Simulation summary

Calculations on trigonal lithium zirconium nitride (P-3m1) with r2SCAN meta-GGA yield a mass of the holes' large polaron of 0.818 mₑ, a Fröhlich coupling α of the electrons of 1.69, a binding of the electrons' large polaron of 126.6 meV, a Fröhlich coupling α of the holes of 1.38 and a binding of the holes' large polaron of 102.7 meV.
Calculations on orthorhombic sodium zirconium nitride (NaZr2N3) (Immm) with r2SCAN meta-GGA yield a mass of the holes' large polaron of 0.565 mₑ, a Fröhlich coupling α of the electrons of 0.90, a binding of the electrons' large polaron of 66.6 meV, a Fröhlich coupling α of the holes of 1.05, a binding of the holes' large polaron of 78.2 meV and a mean energy of the longitudinal polar phonons of 73 meV.